ZnBe2Se3 (Cc, no. 9), vanadium dopant on a Zn site
functional: r2SCAN with HSE06 band edges
luminescence band width at room temperature for capture of an electron by the defect with charge +1: 0.35 eV

Ca5V3O12(O2) (P63/m, no. 176)
functional: r2SCAN meta-GGA
per-atom electron population of the occupied V(3d) states: 3.0
centre of gravity of the occupied V 3d states with respect to the Fermi energy: -4.46 eV
per-atom electron population of the occupied O(2p) states: 4.9
centre of gravity of the occupied O 2p states with respect to the Fermi energy: -3.44 eV

C11H5N3O4 (P-1, no. 2)
functional: r2SCAN+rVV10 shifted to the HSE06 gap
calculated absorption onset relative to the band gap: 0.04 eV
energy at which direct absorption first reaches 10 per micrometre: 2.50 eV
α at 589 nm (direct transitions only): 0.00 per μm
theoretical maximum power conversion efficiency of a 0.5 μm thick solar cell from direct absorption: 12.7 %

Hf4AlGe (I422)
functional: r2SCAN meta-GGA
E_form: -0.54 eV/atom

4H-SiC, pair made of Si on the C site and an As dopant on a Si site (Si_C–As_Si)
functional: r2SCAN meta-GGA
remark: As_Si–Si_C(+1) can rearrange into a lower defect; As_Si–Si_C can rearrange into a lower defect
E_bind for (As_Si–Si_C)^+ formed from As_Si^+ + Si_C^0 (positive if bound): 0.68 eV

ZrSn(BO3)2 (R-3)
functional: HSE06 hybrid DFT
calculated min. direct gap: 4.69 eV
volumetric mass density: 4.46 g/cm³
signed distance to the hull of all other phases (positive above): 76 meV per atom

Y3Ir2Pd (C2/m, no. 12), Pt dopant on a Pd site (Pt_Pd), 1 in 4
functional: r2SCAN meta-GGA
substitutional energy: -0.68 eV

Gd2Ta2O7Cl2 (C2/m, no. 12)
functional: HSE06 hybrid DFT
calculated min. direct gap: 4.70 eV
calculated energy gap including spin-orbit interaction: 4.60 eV

film of tetragonal TiAlN2(110) [rock salt (100)] on rhombohedral KDyS2(10-14)
functional: r2SCAN+rVV10
remark: this method failed a lab check: work of separation
interfacial work of separation: 0.65 J/m2

Pnma BaBr2(100) on Immm Rb2PtS2(001)
functional: r2SCAN+rVV10
interfacial work of separation: 0.193 J/m2
shortest distance across the interface: 3.40 Å
potential step due to the interface dipole: 0.665 eV

Li9NSe3 (Pm-3m)
functional: DFT-LDA
volume: 13.3 Å³/atom

CdInCrS4 (Imma, no. 74)
functional: r2SCAN meta-GGA
E_form: -0.89 eV/atom